Computed values

TPSS predicts that TaMoRu₃Co₃ (space group P4̄m2) ([100]–[001] shear strain: +0.75%) has a density of states within about 0.2 eV of the Fermi level of 0.903 states/eV per atom.

r²SCAN+rVV10 gives antiperovskite Mn₄N (space group Pm3̄m) a density of states within about 0.2 eV of the Fermi level of 0.856 states/eV per atom, a spin polarisation near the Fermi level of -63.11 % and a largest spin moment on one atom of 3.890 μB. Measurements on it find an ordered moment of 3.8 μB (for Mn, 1a site).

HSE06 hybrid DFT predicts that Sc₃CoAl₃Sn₂ (space group P6̄2m) has a density of states within about 0.2 eV of the Fermi level of 0.234 states/eV per atom.

GGA-PBEsol predicts that ZrAgAl₂ (space group P4/mmm) has a density of states within about 0.2 eV of the Fermi level of 0.386 states/eV per atom, a mean Fermi velocity of 5.806 10⁵ m/s, a shear modulus (Hill average) of 64.63 GPa, a Young's modulus (Hill average) of 163.3 GPa, an elastic constant C11 of 184.8 GPa and an elastic constant C12 of 82.62 GPa.

GGA-PBEsol gives Sr₂Al₃ (space group Fdd2) (fixed Ca₂Al₃ cell) a density of states within about 0.2 eV of the Fermi level of 0.583 states/eV per atom.

WC predicts that Mn2N (space group P-31m) (spins up-up-down) has a density of states within about 0.2 eV of the Fermi level of 0.775 states/eV per atom, a spin polarisation near the Fermi level of 15.13 % and a largest spin moment on one atom of 2.197 μB. Measurements on Mn2N (orthorhombic, Pbcn) find an ordered moment of 1.6 μB (for Mn, 120 K).

GGA-PBEsol gives Mn₃FeAl₄ (space group P4/mmm) (uniaxial strain ε = -4.5% along [001]) a density of states within about 0.2 eV of the Fermi level of 0.889 states/eV per atom, a spin polarisation near the Fermi level of -76.14 %, a largest spin moment on one atom of 2.022 μB, a magnetocrystalline anisotropy (positive for an easy axis) of 0.068 meV/atom, a magnetocrystalline anisotropy per volume (positive for an easy axis) of 0.898 MJ/m³ and an orbital moment of the most magnetic element of 0.046 μB.

r²SCAN-L predicts that InTiPt₆ (space group P4/mmm) has a density of states within about 0.2 eV of the Fermi level of 0.551 states/eV per atom.

GGA-PBEsol predicts that ZrNb₃Si₂ (space group Fmm2) has a density of states within about 0.2 eV of the Fermi level of 0.668 states/eV per atom.

DFT-LDA gives YCo₂B₂ (space group I4/mmm) (fixed YCo₂P₂ cell) a density of states within about 0.2 eV of the Fermi level of 0.636 states/eV per atom.

DFT-LDA predicts that NbRuNiAl (space group P4mm) has a density of states within about 0.2 eV of the Fermi level of 0.882 states/eV per atom and a mean Fermi velocity of 3.242 10⁵ m/s.

WC gives HfAuCuIn (space group F-43m) a density of states within about 0.2 eV of the Fermi level of 0.341 states/eV per atom.

HSE06+D3(BJ) predicts that TaSe₂ (space group R3̄m) (uniaxial strain ε = +2.4% along [11̄00]) has a density of states within about 0.2 eV of the Fermi level of 0.447 states/eV per atom and a mean Fermi velocity of 6.259 10⁵ m/s.

r2SCAN meta-GGA predicts that the (100) Pt₃In surface (space group I4/mmm) (4.1 Å thin film) has a density of states within about 0.2 eV of the Fermi level of 0.893 states/eV per atom.

GGA-PBEsol predicts that Ti₅Cr (space group Cmmm) has a density of states within about 0.2 eV of the Fermi level of 1.291 states/eV per atom, a shear modulus (Hill average) of 47.77 GPa, a Young's modulus (Hill average) of 127.5 GPa, a Poisson's ratio (Hill average) of 0.335, a longitudinal speed of sound in a polycrystal of 6.111 km/s and a transverse speed of sound in a polycrystal of 3.044 km/s.

HSE06 hybrid DFT gives Hf4RhZn (space group P4/mmm) (+3% biaxial strain in the (001) plane, other dimensions held) a density of states within about 0.2 eV of the Fermi level of 0.423 states/eV per atom, an energy relative to the unstrained cell of 30.87 meV/atom and a mean in-plane stress, positive in tension of 8.143 GPa.